Calculated properties

compound	symmetry	system	theory	distance from silver to the furthest atom in its first coordination sphere [Å]
ZnAg2SiO4	Pc	+1% biaxial strain in the (010) plane	DFT (r2SCAN)	2.527